Computed values

1. Pt₂Hf (I4/mmm): r2SCAN+D3(BJ)+SOC volume of the conventional unit cell (Z = 2) 101.2 Å³
2. SiCO₄ (C222₁): DFT-PBEsol volume of the conventional unit cell 244.7 Å³, number of atoms in the cell 24, volume per atom 10.20 Å³
3. AlGaZnO4 (R3m): CHGNet 0.3.0 (machine-learned potential) volume of the conventional unit cell (hexagonal axes) 224.5 Å³, number of atoms in the cell 21
4. ordered CdSe₀.₅Te₀.₅ (P3m1): DFT-PBEsol volume of the conventional unit cell 124.7 Å³, number of atoms in the cell 4
5. Au₃PdNi₈ (P-6m2): DFT-r2SCAN volume of the conventional unit cell 157.0 Å³, number of atoms in the cell 12
6. In₂Mg₂O₅ (P6₃/mmc): DFT-PBE volume of the conventional unit cell (Z = 2) 241.0 Å³, volume per atom 13.39 Å³
7. SrSiP₂ (I-42d): DFT-r2SCAN volume of the conventional unit cell 367.5 Å³, number of atoms in the cell 16, volume per atom 22.97 Å³
8. Sr₃Ba₃As₄P₂ (P-62m): DFT-PBEsol volume of the conventional unit cell 378.7 Å³, number of atoms in the cell 12